Q: What unit cell volume has been measured for SrHCl (PbFCl type, P4/nmm, Z = 2)?
A: 116.3 Å³, or 19.39 Å³ per atom.